Simulation summary

rev-vdW-DF2 run on GeBi2Sb2Te7 in P-3m1 finished: volume of the unit cell = 388.8 Å³, number of formula units Z = 1
r²SCAN run on intermetallic LaAgAu2 in Fm-3m, no. 225 finished: volume of the unit cell = 361.8 Å³, number of formula units Z = 4
PBEsol run on tetragonal perovskite barium titanate finished: volume of the unit cell (Z = 1) = 64.06 Å³
HSE06 run on NaZnAs (sodium zinc arsenide) in P-6m2, no. 187 finished: volume of the unit cell = 69.00 Å³, number of formula units Z = 1